DFT (r2SCAN) run on HgNd2O4 (space group No. 12), T = 300 K finished: cubic forces at classical thermal displacements percent of harmonic = 17, four phonon percent of heat carrying phonons scattering = 5, tunnelling percent of conductivity = 4
r2SCAN+rVV10 run on half-Heusler BiMgLi (space group No. 216), T = 300 K finished: cubic forces at classical thermal displacements percent of harmonic = 24, four phonon percent of heat carrying phonons scattering = 10, tunnelling percent of conductivity = 1
DFT (r2SCAN) run on AlPtTa (space group No. 216), T = 300 K finished: cubic forces at classical thermal displacements percent of harmonic = 12, four phonon percent of heat carrying phonons scattering = 6, tunnelling percent of conductivity = 0.00
DFT (r2SCAN) run on Ba3Sc2WO9 (space group P-3m1), at 300 K finished: cubic forces at classical thermal displacements percent of harmonic = 14, four phonon percent of heat carrying phonons scattering = 9, tunnelling percent of conductivity = 11
r2SCAN+rVV10 run on ZrSe2S (space group No. 11), T = 300 K finished: cubic forces at classical thermal displacements percent of harmonic = 18, four phonon percent of heat carrying phonons scattering = 20, tunnelling percent of conductivity = 4
r2SCAN+U run on MnOF (space group No. 12), T = 600 K finished: cubic forces at classical thermal displacements percent of harmonic = 22, four phonon percent of heat carrying phonons scattering = 19, tunnelling percent of conductivity = 7
DFT (r2SCAN) run on gamma-MoCuO4, T = 600 K finished: cubic forces at classical thermal displacements percent of harmonic = 22, four phonon percent of heat carrying phonons scattering = 27, tunnelling percent of conductivity = 44
r2SCAN+U run on Mg3NiO4 (space group Cmmm), at 300 K finished: cubic forces at classical thermal displacements percent of harmonic = 14, four phonon percent of heat carrying phonons scattering = 7, tunnelling percent of conductivity = 2
r2SCAN+rVV10 run on TlV3O12Se2 (space group No. 173), T = 600 K finished: cubic forces at classical thermal displacements percent of harmonic = 20, four phonon percent of heat carrying phonons scattering = 15, tunnelling percent of conductivity = 59
DFT (r2SCAN) run on AgSiBO4 (space group No. 82), T = 300 K finished: cubic forces at classical thermal displacements percent of harmonic = 13, four phonon percent of heat carrying phonons scattering = 9, tunnelling percent of conductivity = 3
r2SCAN+rVV10 run on GaSiS3 (space group No. 162), T = 300 K finished: cubic forces at classical thermal displacements percent of harmonic = 15, four phonon percent of heat carrying phonons scattering = 7, tunnelling percent of conductivity = 7
DFT (r2SCAN) run on FePS (space group No. 14), T = 600 K finished: cubic forces at classical thermal displacements percent of harmonic = 15, four phonon percent of heat carrying phonons scattering = 10, tunnelling percent of conductivity = 1
DFT (r2SCAN) run on BaGe(AsO4)2 (space group C2/m), at 300 K finished: cubic forces at classical thermal displacements percent of harmonic = 14, four phonon percent of heat carrying phonons scattering = 17, tunnelling percent of conductivity = 11
r2SCAN+rVV10 run on CdCaBaSb2 (space group No. 36), T = 600 K finished: cubic forces at classical thermal displacements percent of harmonic = 28, four phonon percent of heat carrying phonons scattering = 14, tunnelling percent of conductivity = 14
r2SCAN+rVV10 run on PdPS (space group No. 60), T = 300 K finished: cubic forces at classical thermal displacements percent of harmonic = 14, four phonon percent of heat carrying phonons scattering = 6, tunnelling percent of conductivity = 0.00
r2SCAN+rVV10 run on TiAu2Cs2Te4 (space group No. 21), T = 300 K finished: cubic forces at classical thermal displacements percent of harmonic = 24, four phonon percent of heat carrying phonons scattering = 12, tunnelling percent of conductivity = 13
r2SCAN+U run on MnMg3O4 (space group No. 47), T = 300 K finished: cubic forces at classical thermal displacements percent of harmonic = 14, four phonon percent of heat carrying phonons scattering = 7, tunnelling percent of conductivity = 2
DFT (r2SCAN) run on ThAsO4F (space group No. 12), T = 300 K finished: cubic forces at classical thermal displacements percent of harmonic = 15
DFT (r2SCAN) run on Na2AlSi3O8(OH) (space group P-1), at 300 K finished: cubic forces at classical thermal displacements percent of harmonic = 14, four phonon percent of heat carrying phonons scattering = 20, tunnelling percent of conductivity = 30
r2SCAN+U run on ZnMn(CO3)2 (space group R-3), at 600 K finished: cubic forces at classical thermal displacements percent of harmonic = 17, four phonon percent of heat carrying phonons scattering = 17, tunnelling percent of conductivity = 19
DFT (r2SCAN) run on antiperovskite BiCa3N, T = 300 K finished: cubic forces at classical thermal displacements percent of harmonic = 14, four phonon percent of heat carrying phonons scattering = 8, tunnelling percent of conductivity = 5
DFT (r2SCAN) run on Ge2ON2 (space group No. 36), T = 300 K finished: cubic forces at classical thermal displacements percent of harmonic = 13, four phonon percent of heat carrying phonons scattering = 7, tunnelling percent of conductivity = 0.00
DFT (r2SCAN) run on Co7Nb2 (space group No. 69), T = 300 K finished: cubic forces at classical thermal displacements percent of harmonic = 14, four phonon percent of heat carrying phonons scattering = 9, tunnelling percent of conductivity = 2
DFT (r2SCAN) run on Li2MnSnS4 (space group Pna21), at 300 K finished: cubic forces at classical thermal displacements percent of harmonic = 22, four phonon percent of heat carrying phonons scattering = 11